{"formula": "Ti-Nb compound Ti3Nb", "sg": "P6_3/mmc", "xc": "r2SCAN", "field gradient Vzz (Ti) [×10²¹ V/m²]": 0.60, "field gradient's asymmetry (Ti)": 0.18, "quadrupole coupling size (Ti) [MHz]": 3.57, "highest NQR line (Ti) [MHz]": 0.762, "field gradient Vzz (Nb) [×10²¹ V/m²]": 2.17, "field gradient's asymmetry (Nb)": 0.00}